Within r²SCAN, LiIn2AsSe2 (space group I-4m2) (carriers: holes, per-atom: 0.05) is found to have a SC transition temperature (r2SCAN, hole-doped, 0.05 h⁺/atom) of 0.3 K, a superconducting Tc from an anisotropic r2SCAN calculation at a hole concentration of 0.05 per atom of 0.3 K, an electron-phonon coupling strength calculated with r2SCAN at a hole concentration of 0.05 per atom of 0.40 and a r2SCAN logarithmically averaged phonon energy ħω_log at a doping of 0.05 holes per atom of 8.9 meV.